| Crystal | Symmetry | Theory | Result |
|---|---|---|---|
| trigonal Te(10-10)/monoclinic PbTi3O7(100) heterojunction | - | r2SCAN+rVV10 with HSE06 band edges | ΔE_v (film relative to the substrate) 1.10 eV; ΔE_c (film relative to the substrate) -1.77 eV |
| CuAlCr4Se8 | F-43m | DFT-r2SCAN | maximum phonon frequency 348 cm⁻¹; maximum ω_LO(Γ) 346 cm⁻¹; first moment of the normalized phonon density of states 187 cm⁻¹; equivalent Debye temperature for the first phonon frequency moment 359 K; largest phonon band gap 31 cm⁻¹; zero-point vibrational energy (ZPVE) 34.8 meV per atom |
| Hf6VSb2 | P-62m | DFT-r2SCAN | elastic constant C11 173 GPa; elastic constant C12 116 GPa; elastic constant C13 85.9 GPa; elastic constant C33 155 GPa; elastic constant C44 83.7 GPa |
| Pt3Tm | Pm-3m | DFT-r2SCAN | n(Tm 5d) per atom summed over filled states 2.2; barycentre of the filled part of the Tm 5d band referenced to the Fermi energy -3.45 eV; n(Pt 5d) per atom summed over filled states 9.0; barycentre of the filled part of the Pt 5d band referenced to the Fermi energy -3.13 eV |